{"formula": "tetragonal V₃S₂", "sg": "I4/mmm, No. 139", "xc": "PBEsol+DMFT", "electronic heat capacity coefficient γ [mJ/(mol K²)]": 9.275}
{"formula": "Pt6Ni5Zn", "sg": "Immm", "xc": "PBEsol+DMFT", "electronic heat capacity coefficient γ [mJ/(mol K²)]": 81.35}
{"formula": "Ru2RhNi2Ga5", "sg": "R-3m", "xc": "PBEsol+DMFT", "electronic heat capacity coefficient γ [mJ/(mol K²)]": 10.13}
{"formula": "RuNi3Co2", "sg": "P3m1", "xc": "PBEsol+DMFT", "electronic heat capacity coefficient γ [mJ/(mol K²)]": 60.18}